DFT results

* PbZn7S7Se (space group P3m1): PET-MAD-S 1.6 (machine-learned potential) unit-cell volume 340.7 Å³, number of formula units Z 1
* Ta₃WMo₂ (space group P4/mmm): PET-MAD-S 1.6 (machine-learned potential) unit-cell volume (6 atoms) 100.9 Å³
* Sc4PdPt2Ga (space group R-3m): r²SCAN unit-cell volume (hexagonal axes) 431.9 Å³, number of atoms in the cell 24
* Ti₃Mo (space group Cmcm): GGA-PBEsol unit-cell volume 254.6 Å³, number of atoms in the cell 16, volume per atom 15.91 Å³
* B2 VRu (space group Pm-3m): MS1 unit-cell volume (Z = 1) 26.64 Å³
* Ba₃SrRh₂H₁₀ (space group Pmm2): r²SCAN unit-cell volume 249.3 Å³, number of formula units Z 1
* ZnCl2 (space group R-3m): rev-vdW-DF2 unit-cell volume (hexagonal axes, Z = 3) 192.0 Å³, volume per atom 21.33 Å³
* Y2Ir3PtSi4 (space group P-4m2): r²SCAN unit-cell volume (Z = 1) 166.7 Å³
* MgHgSbBr (space group R3m): GGA-PBEsol unit-cell volume (hexagonal axes, 12 atoms) 414.9 Å³
* RbNa₂AuO₂ (space group Pnnm): HSE unit-cell volume 230.0 Å³, number of atoms in the cell 12
* GaP (space group P4₂/mnm): r2SCAN+D3(BJ) unit-cell volume 168.6 Å³, number of atoms in the cell 8, volume per atom 21.08 Å³
* Cs₂SnPbSb₂ (space group Pm): HSE unit-cell volume (6 atoms) 254.9 Å³, volume per atom 42.49 Å³
* Au₄CuGa (space group Cmmm): r2SCAN+rVV10 unit-cell volume 190.2 Å³, number of atoms in the cell 12
* TiIr₂Cu (space group P4/mmm): r²SCAN unit-cell volume (Z = 1) 54.80 Å³
* FeCo₂B₃ (space group Pnma): r²SCAN unit-cell volume 185.3 Å³, number of formula units Z 4
* Gd2S3-type Sc₂O₃ (space group Pnma): HSE unit-cell volume (Z = 4) 206.2 Å³, volume per atom 10.31 Å³
* Na₂ZnGeO₄ (space group P3̄m1): GGA-PBEsol unit-cell volume (8 atoms) 106.5 Å³
* Ta₉V₃Nb₂ (space group P1): r²SCAN unit-cell volume (14 atoms) 239.2 Å³, volume per atom 17.09 Å³
* Zr₅TaGe₄ (space group P4/m): PET-OMAD-S (machine-learned potential) unit-cell volume 183.8 Å³, number of atoms in the cell 10, volume per atom 18.38 Å³
* InGa₄AlN₆ (space group Cm): GFN1-xTB (tight binding) unit-cell volume 323.9 Å³, number of formula units Z 2
* CaLaPdAg (space group F-43m): r2SCAN-L unit-cell volume 399.4 Å³, number of atoms in the cell 16, volume per atom 24.96 Å³
* Cs₂Rb₂Au₂PAs (space group Pm): GGA-PBEsol unit-cell volume 263.0 Å³, number of formula units Z 1
* Tl₆SiGeF₁₄ (space group Cmmm): SevenNet-0 (machine-learned potential) unit-cell volume 788.9 Å³, number of formula units Z 2
* Ba5Sb2O2 (space group C2/m): r²SCAN unit-cell volume 718.6 Å³, number of atoms in the cell 18, volume per atom 39.92 Å³
* rock-salt MgSe (space group Fm3̄m): CHGNet 0.3.0 (machine-learned potential) unit-cell volume (8 atoms) 166.2 Å³
* Ba₆Sr₈Ca (space group R3̄): GGA-PBEsol unit-cell volume (hexagonal axes, Z = 3) 2450 Å³
* SrMgCu₂Zn₂ (space group P3̄m1): HSE unit-cell volume (6 atoms) 121.0 Å³
* Be3Mn4Si3O12Te (space group P-43n): r2SCAN+U unit-cell volume (Z = 2) 599.8 Å³, volume per atom 13.04 Å³
* ordered Al₀.₇₅Ga₀.₂₅H₃ (space group R3̄m): r²SCAN unit-cell volume (hexagonal axes) 554.2 Å³, number of atoms in the cell 48
* V₄CuGaC₂ (space group P6̄m2): r²SCAN unit-cell volume 92.24 Å³, number of formula units Z 1
* θ-CuGa₂: r²SCAN unit-cell volume 45.63 Å³, number of atoms in the cell 3
* SiGeC₂ (space group P4̄m2): GFN1-xTB (tight binding) unit-cell volume 94.31 Å³, number of formula units Z 2